r2SCAN meta-GGA run on (10-10)-oriented CsSnBi surface (#186), 7.9 Å thick layer finished: surface energy = 0.39 J m⁻²
HSE06 hybrid DFT run on Ba6N2Te3 (R-3c) finished: calculated band gap E_g = 2.41 eV